1. Ti3ZnO (No. 63): DFT (r2SCAN) distance to the convex hull 0.0 meV atom⁻¹, E_coh 4.98 eV/atom, DOS at the Fermi level 0.62 per eV per atom, γ_band 7.25 mJ/(mol K²), density 5.58 g cm⁻³
2. Sr6InGa (No. 139): DFT (r2SCAN) distance to the convex hull 65 meV atom⁻¹, E_coh 2.24 eV/atom, DOS at the Fermi level 0.72 per eV per atom, γ_band 13.52 mJ/(mol K²), density 3.39 g cm⁻³
3. Ag3In2Sn2 (No. 12): DFT (r2SCAN) distance to the convex hull 107 meV atom⁻¹, E_coh 2.78 eV/atom, DOS at the Fermi level 0.32 per eV per atom, γ_band 5.32 mJ/(mol K²), density 8.08 g cm⁻³, formation energy per atom including spin-orbit coupling 0.066 eV/atom
4. PaReAl2 (No. 11): DFT (r2SCAN) distance to the convex hull 6 meV atom⁻¹, E_coh 5.63 eV/atom, DOS at the Fermi level 0.61 per eV per atom, γ_band 5.72 mJ/(mol K²), density 10.45 g cm⁻³, formation energy per atom including spin-orbit coupling -0.339 eV/atom
5. La2RhIr3Ge4 (No. 115): DFT (r2SCAN) distance to the convex hull 0.0 meV atom⁻¹, E_coh 5.92 eV/atom, DOS at the Fermi level 0.53 per eV per atom, γ_band 12.6 mJ/(mol K²), density 11.08 g cm⁻³, formation energy per atom including spin-orbit coupling -0.892 eV/atom
6. Ni6Ga2B (No. 225): DFT (r2SCAN) distance to the convex hull 21 meV atom⁻¹, E_coh 4.73 eV/atom, DOS at the Fermi level 0.53 per eV per atom, γ_band 11.25 mJ/(mol K²), density 8.64 g cm⁻³
7. lautite (CuAsS) (Pnma): DFT (r2SCAN) distance to the convex hull 0.0 meV atom⁻¹, E_coh 3.48 eV/atom, DOS at the Fermi level 0.016 per eV per atom, γ_band 0.12 mJ/(mol K²), density 4.90 g cm⁻³ [lab value: CuAsS (lautite, Pna21): density = 4.9 g/cm³]
8. Y6GaP2S3 (No. 12): DFT (r2SCAN) distance to the convex hull 34 meV atom⁻¹, E_coh 5.51 eV/atom, DOS at the Fermi level 0.25 per eV per atom, γ_band 7.2 mJ/(mol K²), density 4.66 g cm⁻³
9. TiPt (No. 62): DFT (r2SCAN) distance to the convex hull 0.0 meV atom⁻¹, DOS at the Fermi level 0.56 per eV per atom, γ_band 2.64 mJ/(mol K²), density 12.5 g cm⁻³, formation energy per atom including spin-orbit coupling -0.999 eV/atom
10. charge-disproportionated calcium ferrate(IV) (CaFeO3): DFT (r2SCAN) distance to the convex hull 0.0 meV atom⁻¹, E_coh 5.33 eV/atom, DOS at the Fermi level 0.06 per eV per atom, γ_band 0.70 mJ/(mol K²), density 4.53 g cm⁻³
11. YMgNi (C2/m): DFT (r2SCAN) distance to the convex hull 15 meV atom⁻¹, E_coh 3.77 eV/atom, DOS at the Fermi level 0.67 per eV per atom, γ_band 4.77 mJ/(mol K²), density 4.63 g cm⁻³
12. LaOSe (I4/mmm): DFT (r2SCAN) distance to the convex hull 130 meV atom⁻¹, E_coh 5.84 eV/atom, DOS at the Fermi level 0.14 per eV per atom, γ_band 0.99 mJ/(mol K²), density 6.01 g cm⁻³
13. Fe2Pd2Pt (No. 71): DFT (r2SCAN) distance to the convex hull 13 meV atom⁻¹, E_coh 4.86 eV/atom, DOS at the Fermi level 0.62 per eV per atom, γ_band 7.35 mJ/(mol K²), density 12.25 g cm⁻³, formation energy per atom including spin-orbit coupling -0.213 eV/atom
14. Fe4ZnGe (C2/m): DFT (r2SCAN) distance to the convex hull 43 meV atom⁻¹, E_coh 4.02 eV/atom, DOS at the Fermi level 0.29 per eV per atom, γ_band 4.08 mJ/(mol K²), density 8.14 g cm⁻³
15. CrAg7 (No. 225): DFT (r2SCAN) distance to the convex hull 85 meV atom⁻¹, E_coh 2.86 eV/atom, DOS at the Fermi level 0.26 per eV per atom, γ_band 4.96 mJ/(mol K²), density 9.73 g cm⁻³
16. Sc3Mg3PtAu2 (No. 189): DFT (r2SCAN) distance to the convex hull 22 meV atom⁻¹, E_coh 4.04 eV/atom, DOS at the Fermi level 0.77 per eV per atom, γ_band 16.38 mJ/(mol K²), density 7.44 g cm⁻³, formation energy per atom including spin-orbit coupling -0.759 eV/atom
17. Y2MgRh5B2 (No. 127): DFT (r2SCAN) distance to the convex hull 0.0 meV atom⁻¹, E_coh 5.76 eV/atom, DOS at the Fermi level 0.38 per eV per atom, γ_band 8.9 mJ/(mol K²), density 8.43 g cm⁻³
18. Mg4AgZn3 (No. 166): DFT (r2SCAN) distance to the convex hull 52 meV atom⁻¹, E_coh 1.87 eV/atom, DOS at the Fermi level 0.29 per eV per atom, γ_band 5.52 mJ/(mol K²), density 4.76 g cm⁻³
19. Y3Co2Ag (No. 123): DFT (r2SCAN) distance to the convex hull 0.0 meV atom⁻¹, E_coh 4.30 eV/atom, DOS at the Fermi level 0.48 per eV per atom, γ_band 6.72 mJ/(mol K²), density 6.50 g cm⁻³
20. TiIrPt2 (No. 123): DFT (r2SCAN) distance to the convex hull 18 meV atom⁻¹, E_coh 6.65 eV/atom, DOS at the Fermi level 0.58 per eV per atom, γ_band 5.48 mJ/(mol K²), density 17.76 g cm⁻³, formation energy per atom including spin-orbit coupling -0.847 eV/atom
21. FeNiP (No. 119): DFT (r2SCAN) distance to the convex hull 50 meV atom⁻¹, E_coh 4.62 eV/atom, DOS at the Fermi level 0.45 per eV per atom, γ_band 3.21 mJ/(mol K²), density 6.66 g cm⁻³
22. ZrPtCuZn (No. 216): DFT (r2SCAN) distance to the convex hull 96 meV atom⁻¹, E_coh 4.78 eV/atom, DOS at the Fermi level 0.59 per eV per atom, γ_band 5.60 mJ/(mol K²), density 10.95 g cm⁻³, formation energy per atom including spin-orbit coupling -0.587 eV/atom
23. Ca2Cu3Zn (Fmmm): DFT (r2SCAN) distance to the convex hull 46 meV atom⁻¹, E_coh 3.01 eV/atom, DOS at the Fermi level 0.45 per eV per atom, γ_band 6.36 mJ/(mol K²), density 4.65 g cm⁻³
24. Mg16InAl12 (No. 8): DFT (r2SCAN) distance to the convex hull 13 meV atom⁻¹, E_coh 2.53 eV/atom, DOS at the Fermi level 0.33 per eV per atom, γ_band 22.6 mJ/(mol K²), density 2.39 g cm⁻³